First-principles data

Within r²SCAN, the random-alloy phase of ZnGeAsP (I-42d) is found to have a formation energy of -0.25 eV per atom. Cu3Sb (tricopper antimonide) (P63/mmc) was studied in HSE, where its theoretical VBM–CBM gap equals 0.00 eV. Within r²SCAN+rVV10, InAsSe3S (P1) is found to have a formation energy of -0.27 eV per atom. As measured, unstrained CdSe (P63mc) has a band gap of 1.8 eV (295 K). Within HSE, B1 cadmium selenide (+2% (001) biaxial strain, out-of-plane dimension fixed) (remark: doubtful) is found to have a theoretical VBM–CBM gap of 0.48 eV. Within r²SCAN, CaCrO4 (I41/a) is found to have a single-crystal elastic constant C11 of 148 GPa, a single-crystal elastic constant C12 of 64.3 GPa, a single-crystal elastic constant C13 of 61.3 GPa, a single-crystal elastic constant C33 of 128 GPa, a single-crystal elastic constant C44 of 41.3 GPa and a single-crystal elastic constant C66 of 44.0 GPa. Within HSE, SrYO(BO3) (Pnma) is found to have a theoretical smallest direct band-gap energy Eg,dir of 5.90 eV and a theoretical band gap including spin-orbit coupling of 5.90 eV. Within r²SCAN+rVV10, Rb4PuO4 (C2/m) is found to have an oxygen 2p occupation number per atom of 4.8 and a band center ε_2p − EF of occupied O states of -3.72 eV. Within r²SCAN with HSE06 band edges, a C dopant on an O site (C_O) in Ag6Mo10O33 (P-1) (2i site, fractional coordinates 0.19, 0.18, 0.52, in equilibrium with the competing phases the host would decompose into) is found to have a formation energy for EF in the middle of the band gap of 7.10 eV. Within r²SCAN + SOC, mobile holes (h⁺) in Ba4O3F2 (C2/m) (remark: The holes are so heavy that they may hop rather than move in bands, which the calculation assumes) is found to have a thermopower at 300 K for a doping level of 1e+18 cm⁻³ of 727 μV K⁻¹, a thermopower at 300 K for a doping level of 1e+19 cm⁻³ of 529 μV K⁻¹, a thermopower at 300 K for a doping level of 1e+20 cm⁻³ of 329 μV K⁻¹ and a thermopower at 300 K for a doping level of 1e+21 cm⁻³ of 123 μV K⁻¹. Within r²SCAN+U, LaCrF6 (R-3m) is found to have an effective hole mass parallel to the ab plane of 16 m_0 and a mh* along c of 33 m_0. ScTi2Ir3 (P4/mmm) was studied in r²SCAN, where its scandium 3d occupation number per atom equals 1.9, its band center ε_3d − EF of occupied Sc states equals -2.66 eV, its titanium 3d occupation number per atom equals 2.8, its band center ε_3d − EF of occupied Ti states equals -3.27 eV, its iridium 5d occupation number per atom equals 8.0 and its band center ε_5d − EF of occupied Ir states equals -3.57 eV. Within HSE, Ag2ZrF6 (P-31m) (remark: doubtful: the cell is unstable against strain in DFT) is found to have a modulus of rigidity (Hill average) of 8.01 GPa, an E_Hill of 22.79 GPa, an elastic constant C11 of 56.92 GPa, an elastic constant C12 of 41.30 GPa, an elastic constant C13 of 45.39 GPa and an elastic constant C33 of 63.23 GPa. Within r²SCAN+rVV10, amorphous Si88La12 oxide (remark: a learned potential made the glass) is found to have a material density of 2.807 g/cm3, a Young's modulus of 66.198 GPa, an average cation coordination of 4.216, a mean nearest-neighbour bond distance of 1.760 Å and an energy of formation ΔEf of -3.064 eV per atom. Within r²SCAN+rVV10, TaHSe2 (R3m) is found to have an interlayer sliding barrier of 1.48 meV/Å² and an interlayer slip barrier (harder-to-shear interface if there are two) of 1.48 meV/Å². Pd3Cu2Au8 (P2/m) was studied in r²SCAN, where its colour parameter L* equals 81, its CIE a* equals 0.00, its CIELAB b* equals 6 and its CIELAB chroma C* equals 6. NaCu2HfCl8 (P-1) was studied in r²SCAN+U+rVV10, where its avg. spin mag. moment per Cu (own + induced) equals 0.50 μB. Within r²SCAN+rVV10 shifted to the HSE06 gap, Pb2Bi2Te4S (P-3m1) is found to have a theoretical onset–gap separation (E_onset − E_gap) of 0.38 eV, an energy at which direct absorption first reaches 10 per micrometre of 1.65 eV, a 589 nm absorption coefficient due to k-conserving transitions of 53 per μm and an ideal PCE at 0.5 μm absorber thickness (direct transitions only) of 23.8 %. Er2Sn2O7 (erbium stannate) (Fd-3m) (temperature: 300 K) was studied in r²SCAN, where its frequency below which phonons contribute 50% of κL in 100 nm grains equals 67 cm⁻¹ and its frequency below which phonons contribute 90% of κL in 100 nm grains equals 309 cm⁻¹. Within r²SCAN+rVV10 and r²SCAN, Cs2Sn2O3 (Pnma) is found to have a frequency of the strongest IR mode of 519 cm⁻¹, an intensity of the strongest infrared line of 1260 km/mol, a total infrared absorption intensity of 3590 km/mol and a highest polar longitudinal optical phonon frequency of 648 cm⁻¹. The (010) surface of Ni3Se4O10Cl2 (C2/m) (ending in half a plane of NiCl2 over 3 O) was studied in r²SCAN+U, where its Ni magnetic moment (topmost sites, within atomic spheres) equals 1.63 μB. Cs2LiNiI6 (P-3m1) was studied in HSE, where its theoretical VBM–CBM gap equals 0.00 eV. Within r²SCAN, dilute-limit Cu incorporation in TiRu3O8 (Immm) (remark: it replaces Ti; with a chemical potential of -7.78 eV for the replaced atom) is found to have a dissolution energy from the elemental solute of -0.07 eV. Within r²SCAN, Heusler Ru2TiSn (Fm-3m) is found to have a bulk modulus B0 of 225 GPa. Measurements on ZnGeP2 (I-42d) find a smallest direct gap of 2.34 eV (chalcopyrite, 298 K, at Gamma). Within HSE, chalcopyrite-type zinc germanium phosphide is found to have a theoretical direct gap Eg,dir of 2.035 eV.